{"formula": "FeMnB₂", "sg": "Imm2", "xc": "r²SCAN", "bulk elastic modulus [GPa]": 286}
{"formula": "LaBaON", "sg": "R3m", "xc": "r²SCAN", "bulk elastic modulus [GPa]": 94}
{"formula": "WAl6", "sg": "Cmcm", "xc": "r²SCAN", "bulk elastic modulus [GPa]": 105}
{"formula": "GaScSr₂O₅", "sg": "Cmc2₁", "xc": "r²SCAN", "bulk elastic modulus [GPa]": 86}
{"formula": "ZnPtSr", "sg": "Pnma", "xc": "LDA", "bulk elastic modulus [GPa]": 85}
{"formula": "CuPd₄Ca₂Sb₃", "sg": "P-4m2", "xc": "r²SCAN", "bulk elastic modulus [GPa]": 91}
{"formula": "Ga₄AgCu₃Y₂", "sg": "P-4m2", "xc": "r²SCAN", "bulk elastic modulus [GPa]": 101}
{"formula": "Bi₂PdK₂", "sg": "Cmcm", "xc": "r2SCAN+rVV10", "bulk elastic modulus [GPa]": 20}
{"formula": "ScVP₂O₈", "sg": "C2/m", "xc": "r2SCAN+U", "bulk elastic modulus [GPa]": 110}
{"formula": "BaAu2P4", "sg": "Fddd", "xc": "r²SCAN", "bulk elastic modulus [GPa]": 46}
{"formula": "Mg2InGa8", "sg": "P4/mmm", "xc": "r²SCAN", "bulk elastic modulus [GPa]": 54}
{"formula": "Zn₂AgCa₃", "sg": "P4/mmm", "xc": "r²SCAN", "bulk elastic modulus [GPa]": 38}